DFT results

| crystal | space group | case | method | result |
|---|---|---|---|---|
| Nb2Se9 | P-1 | - | AMSET without the carriers' screening of phonons (r²SCAN's bands fitted to HSE06's, with spin-orbit coupling) | Fröhlich scattering fraction for holes in the impurity-free crystal at 600 K 98 %; p-type power factor anisotropy at 600 K (AMSET, best-axis peak over worst-axis value at the same doping) 4.1; AMSET best-axis power factor S²σ at optimal hole doping at 600 K 2.9 μW/(cm K²); p-type conductivity at p = 10¹⁹ cm⁻³ and 600 K (AMSET) 1 S/cm; AMSET-calculated mobility at 600 K for a hole concentration of 10¹⁹ cm⁻³ 1 cm2/V·s |
| K2Zn3Sn2Sb6 | I-43m | temperature: 600, bands: hse06, carriers: holes, doping: 19 | AMSET without the carriers' screening of phonons (r²SCAN's bands fitted to HSE06's, with spin-orbit coupling) | Fröhlich scattering fraction for holes in the impurity-free crystal at 600 K 74 %; inverse hole lifetime due to polar phonons in the impurity-free crystal at 600 K 52.5 per ps; p-type conductivity at p = 10¹⁹ cm⁻³ and 600 K (AMSET) 58 S/cm; S (AMSET, p = 10¹⁹ cm⁻³, T = 600 K) 502 μV K⁻¹ |